With PBEsol+D3(BJ)+SOC, we obtain for InAl3P2Sb2 (R3m) a unit cell volume (hexagonal axes) of 602.1 Å³ and a number of atoms in the cell of 24.
Calculations on Be7Te5Se2 (P21) with HSE06 yield a cell volume (28 atoms) of 580.2 Å³.
Calculations on A15 SnV3 with PBEsol yield a volume of the unit cell of 117.6 Å³, a number of atoms in the cell of 8 and a volume per atom of 14.70 Å³.
Calculations on CdK2FCl3 (Immm) with r2SCAN yield a unit cell volume of 363.7 Å³ and a number of atoms in the cell of 14.
Calculations on MgB7 (magnesium heptaboride) (Imma) with r2SCAN yield a unit cell volume (Z = 8) of 503.7 Å³.
Calculations on Al4Ga3PdSr2 (P-4m2) with r2SCAN yield a unit cell volume (10 atoms) of 207.3 Å³.
With LDA, we obtain for PdSi (palladium monosilicide) (Fm-3m) a conventional cell volume of 122.5 Å³ and a number of formula units Z of 4.
Calculations on PdCsO6I (P312) with PBEsol yield a conventional cell volume of 156.4 Å³ and a number of atoms in the cell of 9.
Calculations on Ca4Ga4Al2O12(O2) (Cm) with HSE06 yield a volume of the conventional unit cell of 739.7 Å³ and a number of formula units Z of 2.
With PBE, we obtain for NbBiSn2O6 (P4/mmm) a conventional cell volume of 155.3 Å³ and a number of formula units Z of 1.
Calculations on GaPtSi (F-43m) with r²SCAN+rVV10 yield a unit cell volume of 198.2 Å³ and a number of formula units Z of 4.
With r2SCAN, we obtain for ZrNpCaO6 (P-31c) a volume of the conventional unit cell (18 atoms) of 260.6 Å³ and a volume per atom of 14.48 Å³.
With PET-OMat-S (machine-learned potential), we obtain for CuNiP (F-43m) a unit cell volume (12 atoms) of 153.4 Å³ and a volume per atom of 12.78 Å³.
With r²SCANh, we obtain for Ag3AsS4 (silver tetrathioarsenate) (Pmn21) a cell volume (Z = 2) of 361.9 Å³ and a volume per atom of 22.62 Å³.
With PET-OMat-S (machine-learned potential), we obtain for Cu2SbBr (P3m1) a unit cell volume of 92.15 Å³ and a number of atoms in the cell of 4.
Calculations on ZnMgS2 (I-42d) with BEEF-vdW yield a unit cell volume of 348.7 Å³, a number of formula units Z of 4 and a volume per atom of 21.79 Å³.